1. KSr(BH4)3 (Pna21): r2SCAN calculated non-polar reference's band gap 3.64 eV
2. Na2PtS2 (Cmc21): r2SCAN calculated non-polar reference's band gap 1.43 eV